Calculated properties

| Formula | Symmetry | Method | Result |
|---|---|---|---|
| CdMoTeO6 | P-421m | r²SCAN and r²SCAN+rVV10 | refractive indices for light polarised (across c) 2.197; refractive indices for light polarised (along c) 1.973 |
| Ga₂NiLi | Fm3̄m | r²SCAN | resistivity at 300 K of a square wire 8 nm wide in r2SCAN 17.1 μΩ cm |